At the r²SCAN level, Hf$_{6}$NbBi$_{2}$ in P-62m shows a states at the Fermi level per eV per atom of its element (Hf 5d) of 0.90, a states at the Fermi level per eV per atom of its element (Nb 4d) of 0.79, a states at the Fermi level per eV per atom of its element (Bi 6s) of 0.007 and a states at the Fermi level per eV per atom of its element (Bi 6p) of 0.11.

At the r²SCAN level, CaNi$_{2}$Ga$_{2}$ in P4/nmm shows a states at the Fermi level per eV per atom of its element (Ca 3d) of 0.36, a states at the Fermi level per eV per atom of its element (Ni 3d) of 0.67, a states at the Fermi level per eV per atom of its element (Ga 4s) of 0.066 and a states at the Fermi level per eV per atom of its element (Ga 4p) of 0.46.

At the r²SCAN level, ScMg$_{2}$Rh$_{2}$ in Cmmm shows a states at the Fermi level per eV per atom of its element (Sc 3d) of 0.33 and a states at the Fermi level per eV per atom of its element (Rh 4d) of 0.17.

According to r2SCAN+rVV10, KUTiTe$_{5}$ in Pmma has a states at the Fermi level per eV per atom of its element (U 6d) of 0.10, a states at the Fermi level per eV per atom of its element (U 5f) of 0.92, a states at the Fermi level per eV per atom of its element (Ti 3d) of 0.35, a states at the Fermi level per eV per atom of its element (Te 5s) of 0.008 and a states at the Fermi level per eV per atom of its element (Te 5p) of 0.19.

At the r²SCAN level, InGaSn$_{5}$ in P4/mmm shows a states at the Fermi level per eV per atom of its element (In 5s) of 0.13, a states at the Fermi level per eV per atom of its element (In 5p) of 0.30, a states at the Fermi level per eV per atom of its element (Ga 4s) of 0.11, a states at the Fermi level per eV per atom of its element (Ga 4p) of 0.25, a states at the Fermi level per eV per atom of its element (Sn 5s) of 0.090 and a states at the Fermi level per eV per atom of its element (Sn 5p) of 0.42.

At the r²SCAN level, Ba$_{3}$Ni$_{7}$B$_{2}$ in R-3m shows a states at the Fermi level per eV per atom of its element (Ba 5d) of 0.26, a states at the Fermi level per eV per atom of its element (Ni 3d) of 0.37 and a states at the Fermi level per eV per atom of its element (B 2p) of 0.31.

According to r²SCAN, Ti$_{5}$TaC$_{4}$ in C2/m has a states at the Fermi level per eV per atom of its element (Ti 3d) of 0.66, a states at the Fermi level per eV per atom of its element (Ta 5d) of 0.21 and a states at the Fermi level per eV per atom of its element (C 2p) of 0.073.

According to r²SCAN, Ca$_{2}$Pd$_{3}$Sn$_{4}$ in Cmce has a states at the Fermi level per eV per atom of its element (Ca 3d) of 0.38, a states at the Fermi level per eV per atom of its element (Pd 4d) of 0.21, a states at the Fermi level per eV per atom of its element (Sn 5s) of 0.053 and a states at the Fermi level per eV per atom of its element (Sn 5p) of 0.44.

At the r²SCAN level, Y$_{3}$Ru$_{2}$Zn$_{3}$ in Cmcm shows a states at the Fermi level per eV per atom of its element (Y 4d) of 0.70, a states at the Fermi level per eV per atom of its element (Ru 4d) of 0.60 and a states at the Fermi level per eV per atom of its element (Zn 3d) of 0.014.

According to r²SCAN, Sr2NiRhSn4 in Amm2 has a states at the Fermi level per eV per atom of its element (Sr 4d) of 0.29, a states at the Fermi level per eV per atom of its element (Ni 3d) of 0.45, a states at the Fermi level per eV per atom of its element (Rh 4d) of 0.46, a states at the Fermi level per eV per atom of its element (Sn 5s) of 0.054 and a states at the Fermi level per eV per atom of its element (Sn 5p) of 0.33.

At the r²SCAN level, CsHgF$_{5}$ in Imma shows a states at the Fermi level per eV per atom of its element (Hg 5d) of 0.84 and a states at the Fermi level per eV per atom of its element (F 2p) of 0.40.

At the r²SCAN level, Sr$_{3}$Zn$_{4}$ in Immm shows a states at the Fermi level per eV per atom of its element (Sr 4d) of 1.16 and a states at the Fermi level per eV per atom of its element (Zn 3d) of 0.006.

According to r²SCAN, Y6AuZn2 in Immm has a states at the Fermi level per eV per atom of its element (Y 4d) of 0.94, a states at the Fermi level per eV per atom of its element (Au 5d) of 0.099 and a states at the Fermi level per eV per atom of its element (Zn 3d) of 0.014.

According to r²SCAN, Ba$_{5}$Y in P4/mmm has a states at the Fermi level per eV per atom of its element (Ba 5d) of 0.75 and a states at the Fermi level per eV per atom of its element (Y 4d) of 1.19.

At the r²SCAN level, RhTi$_{2}$S$_{4}$ in C2/m shows a states at the Fermi level per eV per atom of its element (Rh 4d) of 0.93, a states at the Fermi level per eV per atom of its element (Ti 3d) of 0.94 and a states at the Fermi level per eV per atom of its element (S 3p) of 0.17.

According to r²SCAN, V6CrAl in Amm2 has a states at the Fermi level per eV per atom of its element (V 3d) of 1.18, a states at the Fermi level per eV per atom of its element (Cr 3d) of 1.02 and a states at the Fermi level per eV per atom of its element (Al 3p) of 0.30.

According to r²SCAN, Ta$_{7}$Nb$_{2}$Rh$_{2}$ in P-1 has a states at the Fermi level per eV per atom of its element (Ta 5d) of 0.67, a states at the Fermi level per eV per atom of its element (Nb 4d) of 0.62 and a states at the Fermi level per eV per atom of its element (Rh 4d) of 0.59.

At the r²SCAN level, Ti$_{2}$MoMn in P4/mmm shows a states at the Fermi level per eV per atom of its element (Ti 3d) of 1.11, a states at the Fermi level per eV per atom of its element (Mo 4d) of 0.90 and a states at the Fermi level per eV per atom of its element (Mn 3d) of 1.07.

According to r²SCAN, VCrMnAl in F-43m has a states at the Fermi level per eV per atom of its element (V 3d) of 0.11, a states at the Fermi level per eV per atom of its element (Cr 3d) of 0.11, a states at the Fermi level per eV per atom of its element (Mn 3d) of 0.15 and a states at the Fermi level per eV per atom of its element (Al 3p) of 0.017.

At the r2SCAN+rVV10 level, La$_{6}$Bi$_{2}$As$_{3}$Te in C2/m shows a states at the Fermi level per eV per atom of its element (Te 5s) of 0.001 and a states at the Fermi level per eV per atom of its element (Te 5p) of 0.043.

According to r²SCAN, CeSi$_{5}$ in Immm has a states at the Fermi level per eV per atom of its element (Ce 5d) of 0.29, a states at the Fermi level per eV per atom of its element (Ce 4f) of 1.42 and a states at the Fermi level per eV per atom of its element (Si 3p) of 0.23.

According to r2SCAN+rVV10, Ba$_{3}$Pa$_{2}$PuAs$_{6}$ in C2/m has a states at the Fermi level per eV per atom of its element (As 4p) of 0.026.

According to r²SCAN, MgTi$_{2}$CrIr$_{2}$Al$_{2}$ in P-4m2 has a states at the Fermi level per eV per atom of its element (Ti 3d) of 0.21, a states at the Fermi level per eV per atom of its element (Cr 3d) of 0.68, a states at the Fermi level per eV per atom of its element (Ir 5d) of 0.084 and a states at the Fermi level per eV per atom of its element (Al 3p) of 0.044.

According to r²SCAN, MgCuAl in Imma has a states at the Fermi level per eV per atom of its element (Cu 3d) of 0.050 and a states at the Fermi level per eV per atom of its element (Al 3p) of 0.25.